When the (102) surface of CoSi3P3 (space group P21) (ending in Si over P) is calculated with r2SCAN, the E_surf is 1.30 J m-2.
When ZrPd6Pt2 (space group C2/m) is calculated with r2SCAN, the average QTAIM atomic volume of Zr is 11.8 Å^3, the average QTAIM atomic volume of Pd is 15.4 Å^3 and the average QTAIM atomic volume of Pt is 18.0 Å^3.
We ran r2SCAN with HSE06 band edges on the point defect Ni_Ta in Sr2CoTaO6 (space group Fm-3m, cubic) (remark: further charges may be stable) and found that its (-2/-1) CTL above the VBM is 1.88 eV, its (-2/-1) CTL below the CBM is 2.10 eV, its (-3/-2) CTL above the VBM is 2.17 eV and its (-3/-2) CTL below the CBM is 1.81 eV.
We ran LDA on RuNiGe2 (space group P4/mmm, tetragonal) and found that its V/N is 12.8 A^3/atom.
When ScGa (space group P4/mmm, tetragonal) is calculated with r2SCAN, the average QTAIM atomic volume of Sc is 12.3 Å^3 and the average QTAIM atomic volume of Ga is 24.8 Å^3.
When a hexagonal Co(10-10)/AlB2-type ThNi2(10-11) junction, coincidence cell 3 is calculated with r2SCAN+rVV10, the ideal work of separation is 3.35 J m-2, the shortest interfacial contact distance is 2.35 Å and the work function difference (Co minus ThNi2) is 1.47 eV.
We ran r2SCAN on TiMo3 (space group Immm, orthorhombic) and found that its Vzz at the Ti nucleus is -0.51 ×10²¹ V/m², its EFG asymmetry parameter η at the Ti site is 0.29, its modulus of the titanium nuclear quadrupole coupling e²Qq/h is 3.05 MHz and its frequency of the uppermost Ti NQR line is 0.648 MHz.
When K2LiIrH6 (space group P-3m1, trigonal) is calculated with MACE-MPA-0 (machine-learned potential), the lowest optical phonon frequency at Γ (imaginary shown as negative) is 73.06 cm-1.
When the (001) AgCuNi2F8 surface (space group Cmmm, orthorhombic) (top layer a half layer of AgF2, then Ni) is calculated with r2SCAN, the atom-projected moment m of the Ag atoms closest to the surface is 0.13 μB, the atom-projected moment m of the Ni atoms closest to the surface is 1.54 μB and the atom-projected moment m of the Cu atoms closest to the surface is 0.93 μB.
We ran r2SCAN+rVV10 with HSE06 band edges on orthorhombic Ni2Ge(001) deposited on orthorhombic ScAlN2(100) [wurtzite (11-20)] (remark: this method failed a lab check: a barrier's change between two metals on one substrate) and found that its electron injection barrier is 2.72 eV and its hole injection barrier is 1.49 eV.
We ran r2SCAN+U on AgNi3O2F6 (space group P-3m1, trigonal) and found that its real permittivity ε′ at 633 nm is -0.09 and its ε2 at 633 nm is 4.5.
We ran the Bethe-Salpeter equation (on r2SCAN's bands) on B6O7N5H11 (space group P21, monoclinic) and found that its BSE-calculated electron–hole binding energy of the lowest-lying spin-singlet exciton is 1.579 eV, its energy of the lowest singlet exciton relative to the lowest triplet is 329.2 meV, its polarization-maximized oscillator strength of the lowest bright excitonic transition is 23.7 per nm³, its total oscillator strength per unit volume of the lowest-energy bright exciton is 7.88 per nm³, its energy of the first non-dark singlet exciton relative to the lowest singlet is 12 meV and its energy separation from S1 to the first bright excitonic state is 12 meV.
When ZrTi3In2N2 (space group P3m1, trigonal) is calculated with r2SCAN, the density of states at the Fermi level is 0.45 per eV per atom.
We ran r2SCAN on La4NiZn3 (space group P4/mmm, tetragonal) and found that its resistivity–mean free path product along the worst axis is 23.8 ×10⁻¹⁶ Ω m².
We ran r2SCAN+rVV10 on SnGe3SeTe3 (space group Pm, monoclinic) and found that its lowest optical phonon frequency at Γ (imaginary shown as negative) is 24.72 cm-1.
When BaPtHgGa2 (space group I-4m2, tetragonal) is calculated with r2SCAN (remark: doubtful), the cell length c is 10.34 Å.